Simulation summary

[r2SCAN+U] MoSn₂Ba₃O₉ [C2/m, No. 12]: total spin moment = 0.00 μB/formula unit
[HISS] L12 Ni3Pd [Pm-3m]: total spin moment = 2.93 μB/formula unit
[r2SCAN+rVV10] BaCsP [Pbcn, No. 60]: total spin moment = 0.00 μB/formula unit
[DFT-HSE06] silicon triboride [Imma, No. 74]: total spin moment = 0.00 μB/formula unit
[DFT-PBE] LiIr [P-6m2]: total spin moment = 0.00 μB/formula unit
[r2SCAN+rVV10] zinc-blende BePo [F-43m]: total spin moment = 0.00 μB/formula unit
[DFT-HSE06] CuMg2GaS4 [I-42m]: total spin moment = 0.00 μB/formula unit
[r2SCAN+rVV10] DyVO4 [I41/amd] (remark: 4f moments left out): total spin moment = 0.00 μB/formula unit
[r2SCAN+rVV10] AcNaS₂ [I4₁/amd, No. 141]: total spin moment = 0.00 μB/formula unit
[DFT (LDA)] Na2Li4MnCl8 [I4/mmm] (remark: another spin order may be lower): total spin moment = 5.00 μB/formula unit
[r2SCAN+U] Fe₄Sr₄O₁₁ [Cmmm, No. 65]: total spin moment = 0.00 μB/formula unit
[DFT-r2SCAN] uranium oxytelluride [P4/nmm, No. 129]: total spin moment = 2.02 μB/formula unit
[DFT-r2SCAN] Pt₅CrGe₆ [P2₁/m, No. 11]: total spin moment = 0.00 μB/formula unit
[SCAN] InMnRh₂ [P4/mmm, No. 123]: total spin moment = 4.57 μB/formula unit
[DFT-HSE06] Pt₃Cs₂S₄ [Fmmm, No. 69]: total spin moment = 0.00 μB/formula unit
[DFT-PBEsol] zinc-blende iron(II) oxide (remark: not the ground state): total spin moment = 4.00 μB/formula unit
[r2SCAN+rVV10] Li2HfBr6 [P-31m]: total spin moment = 0.00 μB/formula unit
[DFT-r2SCAN] RhCaO₃ [I4/m, No. 87] (remark: the magnetic order is undecided): total spin moment = 0.94 μB/formula unit
[DFT (LDA)] Mn₂PbS₆ [P3̄1m, No. 162] (remark: not the ground state): total spin moment = 4.46 μB/formula unit
[AM05] SrRuPb2O6 [P21/c] (remark: another spin order may be lower): total spin moment = 1.54 μB/formula unit
[DFT-PBE] CsZn2F5 [Cc]: total spin moment = 0.00 μB/formula unit
[DFT-r2SCAN] coesite (silica): total spin moment = 0.00 μB/formula unit
[MS0] CrFe₂Ti [P4/mmm, No. 123] (remark: doubtful; another spin order may be lower): total spin moment = 2.03 μB/formula unit
[DFT-r2SCAN] Sc2TiN3 [P4/nmm]: total spin moment = 0.00 μB/formula unit
[TM] Cu₇Nb [Fm3̄m, No. 225]: total spin moment = 1.67 μB/formula unit
[r2SCAN+rVV10] Ta₂CaNa₂O₇ [I4/mmm, No. 139]: total spin moment = 0.00 μB/formula unit
[r2SCAN+rVV10] HgPtBa [P6₃/mmc, No. 194]: total spin moment = 0.00 μB/formula unit
[DFT-r2SCAN] Ca2MnGaSe5 [Cmc21]: total spin moment = 4.00 μB/formula unit
[DFT-r2SCAN] Pb₂Ag₅O₆ [P1̄, No. 2]: total spin moment = 0.00 μB/formula unit
[r2SCAN+rVV10] Mn₄CsAsTe₃ [Cmcm, No. 63]: total spin moment = 0.00 μB/formula unit
[DFT-r2SCAN] TcIr3 [P63/mmc]: total spin moment = 0.00 μB/formula unit
[r2SCAN+U] Fe₃Ba₃O₇ [P4/mmm, No. 123] (remark: the magnetic order is undecided): total spin moment = 0.00 μB/formula unit